Sb on the C site in 3C-SiC was studied in a hydrogen-like model (on r2SCAN's band mass) (remark: a hydrogen-like estimate), where its donor level below the CBM (HSE06) equals 0.04 eV and its HSE06 energy separation between the deepest defect level and the nearest band edge equals 0.04 eV.
Within the study of a defect in HSE06 (with r2SCAN's lattice and size correction), the H interstitial in Pb3O4 (P42/mbc, No. 135) is found to have a donor level below the CBM (HSE06) of 0.50 eV, an EA − E_VBM of the defect (HSE06) of 1.71 eV, a HSE06 energy separation between the deepest defect level and the nearest band edge of 0.50 eV and a H⁺ interstitial formation energy at the valence band edge with respect to gas-phase H2 (HSE06 hybrid functional) of -1.26 eV.